HSE06 with spin–orbit coupling run on bismuth indium selenide BiInSe3 (R3m, rhombohedral), negative charge carriers (e⁻) finished: maximum S²σ/τ at 600 K = 19 ×10¹⁰ W/(m K² s), maximum S²σ/τ at 900 K = 37 ×10¹⁰ W/(m K² s)
r²SCAN with spin–orbit coupling run on rock-salt CsH, hole carriers finished: maximum S²σ/τ at 300 K = 14 ×10¹⁰ W/(m K² s), maximum S²σ/τ at 600 K = 37 ×10¹⁰ W/(m K² s), maximum S²σ/τ at 900 K = 64 ×10¹⁰ W/(m K² s)
HSE06 with spin–orbit coupling run on Rb2AgTaS4 (Fddd), holes finished: maximum S²σ/τ at 300 K = 12 ×10¹⁰ W/(m K² s), maximum S²σ/τ at 600 K = 27 ×10¹⁰ W/(m K² s), maximum S²σ/τ at 900 K = 38 ×10¹⁰ W/(m K² s)
r²SCAN with spin–orbit coupling run on hafnium titanium nickel antimonide Hf2TiNi4Sb4 (I-42m, tetragonal), hole carriers (remark: The undoped crystal's own electrons and holes change the coefficient by 10 μV/K or more up to 10¹⁸ per cm³ at 600 K and up to 10¹⁹ at 900 K, and the second set's often at heavier doping and lower temperature too. Those values hang on the gap, and on giving electrons and holes the same relaxation time. HSE06 gives these bands a gap of 0.73 eV) finished: maximum S²σ/τ at 300 K = 14 ×10¹⁰ W/(m K² s), maximum S²σ/τ at 600 K = 37 ×10¹⁰ W/(m K² s), maximum S²σ/τ at 900 K = 54 ×10¹⁰ W/(m K² s)
HSE06 with spin–orbit coupling run on In2SiS3 (P-1, triclinic), hole carriers finished: maximum S²σ/τ at 300 K = 5.1 ×10¹⁰ W/(m K² s), maximum S²σ/τ at 600 K = 12 ×10¹⁰ W/(m K² s), maximum S²σ/τ at 900 K = 19 ×10¹⁰ W/(m K² s)
HSE06 with spin–orbit coupling run on YSeS (Immm, orthorhombic), hole carriers finished: maximum S²σ/τ at 300 K = 11 ×10¹⁰ W/(m K² s), maximum S²σ/τ at 600 K = 26 ×10¹⁰ W/(m K² s), maximum S²σ/τ at 900 K = 40 ×10¹⁰ W/(m K² s)
r²SCAN with spin–orbit coupling run on wurtzite CdO, hole carriers (remark: The undoped crystal's own electrons and holes change the coefficient by 10 μV/K or more up to 10¹⁹ per cm³ at 300 K, up to 10²⁰ at 600 K and up to 10²⁰ at 900 K, and the second set's often at heavier doping and lower temperature too. Those values, of which some even have their sign reversed, hang on the gap, and on giving electrons and holes the same relaxation time. r2SCAN usually makes a gap too narrow. HSE06 gives these bands a gap of 1.10 eV) finished: maximum S²σ/τ at 300 K = 11 ×10¹⁰ W/(m K² s), maximum S²σ/τ at 600 K = 30 ×10¹⁰ W/(m K² s), maximum S²σ/τ at 900 K = 51 ×10¹⁰ W/(m K² s)
HSE06 with spin–orbit coupling run on SrCd2Sb2 (P-3m1), electrons finished: maximum S²σ/τ at 300 K for abs(S) ≥ 100 μV/K = 6.0 ×10¹⁰ W/(m K² s), maximum S²σ/τ at 600 K for abs(S) ≥ 100 μV/K = 13 ×10¹⁰ W/(m K² s), maximum S²σ/τ at 900 K for abs(S) ≥ 100 μV/K = 38 ×10¹⁰ W/(m K² s)